DFT results

At the DFT-r2SCAN level, Y3Mg7 [No. 12] shows an unscreened intraband plasma energy of 3.07 eV, a minimum principal-axis bare plasma energy ħω_p,min of 2.52 eV, a lowest-energy plasmon of 11.32 eV, a localized surface plasmon resonance quality factor −ε_1/ε_2 at 633 nm of 0.32, a percentage of solar radiation absorbed by an opaque slab of 37 % and a luminous transmittance T_lum for a 10 nm thin film of 27 %. According to r2SCAN+rVV10, La8Sb4AsSe3 [No. 166] has an unscreened intraband plasma energy of 3.53 eV, a lowest-energy plasmon of 1.11 eV, a width of the transparency window above the plasmon of 0.22 eV, a percentage of solar radiation absorbed by an opaque slab of 64 %, a luminous transmittance T_lum for a 10 nm thin film of 48 % and a bandwidth of hyperbolic dispersion of 0.00 eV.